Task: estimate the PET-MAD-S 1.6 (machine-learned potential) result for TiMgO<sub>3</sub> (C2/m, no. 12).
Answer: conventional cell volume (Z = 4) 231.1 Å³ and volume per atom 11.56 Å³

Q: What does r2SCAN give for AlRuCe (Pnma, no. 62)?
A: The conventional cell volume (Z = 8) is 465.6 Å³ and the volume per atom is 19.40 Å³.

Q: What does r2SCAN give for MoTc2Si (P42/mmc)?
A: The conventional cell volume (8 atoms) is 112.0 Å³.

Q: What does r2SCAN+SOC give for PtSrBaI (P2<sub>1</sub>/m, no. 11)?
A: The conventional cell volume is 282.8 Å³, the number of atoms in the cell is 8 and the volume per atom is 35.35 Å³.

Q: What does r2SCAN give for Mn<sub>5</sub>V<sub>3</sub>Si<sub>16</sub> (Fmmm, no. 69)?
A: The conventional cell volume (96 atoms) is 1128 Å³ and the volume per atom is 11.75 Å³.

Task: estimate the r2SCAN+rVV10 result for BiGa<sub>2</sub>BaAs (P2<sub>1</sub>/m, no. 11).
Answer: conventional cell volume 290.8 Å³ and number of atoms in the cell 10

Task: estimate the revPBE result for Cs2ZnGe3Te8 (P212121) (remark: it relaxed far from the starting structure).
Answer: conventional cell volume 2713 Å³ and number of atoms in the cell 56

Q: What does r2SCAN+rVV10 give for InHg<sub>2</sub>TlBr<sub>4</sub> (P1, no. 1)?
A: The conventional cell volume is 267.2 Å³ and the number of atoms in the cell is 8.